- Cs2N3I in #127: r2SCAN+rVV10 density 4.12 g/cm³, energy above competing phases -10 meV/atom, cohesive energy 3.68 eV/atom
- melt-quenched amorphous Se-Sb-Ge (22 at.% Sb and 19 at.% Ge, balance Se): a learned potential density 4.739 g/cm³, number density 32.736 atoms/nm³, mean coordination 2.707
- Cu3BiFr2F11 in #8: r2SCAN+U density 5.87 g/cm³, energy above competing phases 26 meV/atom
- SnTiS2 in #166: r²SCAN density 4.50 g/cm³, energy above competing phases 34 meV/atom, states at Fermi level 0.58 per eV per atom
- RhNiTbAs2 in #129: r²SCAN density 9.43 g/cm³, energy above competing phases 35 meV/atom, states at Fermi level 0.34 per eV per atom
- VO in #119: r²SCAN density 4.737 g/cm³, mean distance to the nearest neighbour 1.972 Å [experimental value: VO (Fm-3m): density 5.76 g/cm³ (288 to 298 K)]
- Sn2ZnAgTa2TiGe in #75: r²SCAN density 9.96 g/cm³, energy above competing phases 145 meV/atom, cohesive energy 4.53 eV/atom, states at Fermi level 0.41 per eV per atom
- melt-quenched amorphous hafnium silicon aluminum oxide (Hf0.54Si0.33Al0.13O1.935): r2SCAN+rVV10 (remark: a learned potential made the glass) density 5.97 g/cm³